Cs2SrZn2Se3S [Cm] / PET-OMat-S (machine-learned potential) / lowest optical-branch frequency at the BZ center (negative for an imaginary mode) 39.04 cm^-1
TaMo8 [I4/mmm], external pressure of 1.5 GPa / EAM (force field) / lowest optical-branch frequency at the BZ center (negative for an imaginary mode) 113.4 cm^-1
NiAs-type PtSn [P6_3/mmc], (0001) plane strained biaxially by -0.75% / r²SCAN / lowest optical-branch frequency at the BZ center (negative for an imaginary mode) 78.55 cm^-1
Cu2ZnSiSe2Te2 [Fmm2], +2% uniaxial deformation along [001] / PBEsol / lowest optical-branch frequency at the BZ center (negative for an imaginary mode) 51.89 cm^-1
Pt2AuZn3 [P4/mmm] / AM05 / lowest optical-branch frequency at the BZ center (negative for an imaginary mode) 61.02 cm^-1
Ge2N2O [Cmc2_1], (001) plane strained biaxially by +0.8% / PBEsol / lowest optical-branch frequency at the BZ center (negative for an imaginary mode) 137.0 cm^-1 / ⟨ε∞⟩ 4.157 / isotropically averaged refractive index n(λ → ∞) 2.039; vs experiment: Ge2N2O (phase not stated): refractive index = 1.8 (film, GeO2 layer nitrided by long ammonia anneal)
NbIrAgAl [F-43m] / r²SCAN / lowest optical-branch frequency at the BZ center (negative for an imaginary mode) 97.26 cm^-1
ordered In0.25Ga0.75P0.75Sb0.25 [P3m1], (11-20) plane strained biaxially by -1.6% / PET-OMat-S (machine-learned potential) / lowest optical-branch frequency at the BZ center (negative for an imaginary mode) 34.42 cm^-1
MgYCu2Ga2 [P-3m1] / PBEsol / lowest optical-branch frequency at the BZ center (negative for an imaginary mode) 87.98 cm^-1 / phonon contribution to the basal-plane electrical resistivity at 300 K 16.85 μΩ-cm / phonon resistivity ρph parallel to c at T = 300 K 26.13 μΩ-cm / dimensionless electron–phonon coupling λel-ph 0.513 / electronic mean free path ℓ at 300 K 5.985 nm
HfSnSe3Te [P3m1] / rVV10 / lowest optical-branch frequency at the BZ center (negative for an imaginary mode) 21.04 cm^-1
NiGe [P4/nmm], (110) plane strained biaxially by -4.5% / HSE06 / lowest optical-branch frequency at the BZ center (negative for an imaginary mode) 104.2 cm^-1
ordered Sr2Sb0.5As0.5 [P4/mmm] / HSE06 / lowest optical-branch frequency at the BZ center (negative for an imaginary mode) 56.66 cm^-1
BaSr2O3 [P-3m1] / PET-OMat-S (machine-learned potential) / lowest optical-branch frequency at the BZ center (negative for an imaginary mode) 65.68 cm^-1 / κl,avg (300 K) 3.340 W/(m K) / lattice thermal conductivity perpendicular to the c axis at 300 K 3.588 W/(m K) / c-axis κ_lat at 300 K 2.843 W/(m K) / orientation-averaged phonon thermal conductivity at 300 K for isotopically pure material 3.346 W/(m K)
Y2ZrO3 [I4/mmm], on the lattice of Y2ZrN3 / MACE-MPA-0 (machine-learned potential) / lowest optical-branch frequency at the BZ center (negative for an imaginary mode) 91.10 cm^-1
ICl [P2_1/c] / MACE-MPA-0+D3(BJ) (machine-learned potential) / lowest optical-branch frequency at the BZ center (negative for an imaginary mode) 25.04 cm^-1
ZrCoNiZn [F-43m], -0.5% uniaxial deformation along [111] / PET-OMat-S (machine-learned potential) / lowest optical-branch frequency at the BZ center (negative for an imaginary mode) 154.2 cm^-1